Computed values

Formula; Symmetry; Functional; Remark; Isotropic Poisson ratio (VRH); Aggregate compressional wave velocity V_P [km s⁻¹]; Polycrystalline transverse sound velocity [km s⁻¹]; Debye temperature from elastic constants [K]
Cs2LiFeCl6; Fm-3m; PBEsol; not the ground state; 0.272; 3.465; 1.940; 219.9